First-principles data

LaFe2Ga2B (space group P4/mmm) was studied in r2SCAN + spin-orbit coupling, where its Fe orbital moment for magnetization along the c axis equals 0.037 μ_B and its m_orb(Fe) for M ∥ [110] equals 0.051 μ_B.

CrMg2F6 (space group No. 136) was studied in r2SCAN + spin-orbit coupling, where its Cr orbital moment for magnetization along the c axis equals -0.026 μ_B.

Within r2SCAN + spin-orbit coupling, Cr2TiO5 (space group Cmcm) is found to have a Cr orbital magnetic moment (spin quantization axis along b) of -0.026 μ_B, a Ti orbital magnetic moment (spin quantization axis along b) of -0.002 μ_B, a mL(Cr) with spins along the a direction of -0.025 μ_B and a mL(Ti) with spins along the a direction of -0.002 μ_B.

Within r2SCAN + spin-orbit coupling, SnCoFeZr (space group No. 216) is found to have a Co orbital moment for magnetization along the c axis of 0.054 μ_B and a mL(Co) with spins along the a direction of 0.058 μ_B.